DFT results

r2SCAN shifted to the HSE06 gap run on CaAg2RuF8 (P2/m) finished: calculated E_onset − Eg = 0.02 eV, absorption threshold for vertical transitions at α = 10 μm⁻¹ = 2.20 eV, direct absorption coefficient at 589 nm = 0.00 per μm, η_max of an ideal 0.5 μm thick solar cell (direct transitions only) = 19.3 %
r2SCAN shifted to the HSE06 gap run on tetragonal Li2EuGeO4 (I-42m, tetragonal) finished: calculated E_onset − Eg = 0.22 eV, absorption threshold for vertical transitions at α = 10 μm⁻¹ = 3.76 eV, direct absorption coefficient at 589 nm = 0.00 per μm, η_max of an ideal 0.5 μm thick solar cell (direct transitions only) = 16.9 %
r2SCAN+U shifted to the HSE06 gap run on Na2CeVO4 (P2/m) finished: calculated E_onset − Eg = 0.07 eV, absorption threshold for vertical transitions at α = 10 μm⁻¹ = 1.99 eV, η_max of an ideal 0.5 μm thick solar cell (direct transitions only) = 21.7 %
r2SCAN+rVV10 shifted to the HSE06 gap run on orthorhombic K2AgBi (Cmcm, orthorhombic) finished: calculated E_onset − Eg = 0.48 eV, absorption threshold for vertical transitions at α = 10 μm⁻¹ = 2.08 eV, direct absorption coefficient at 589 nm = 12 per μm, η_max of an ideal 0.5 μm thick solar cell (direct transitions only) = 18.3 %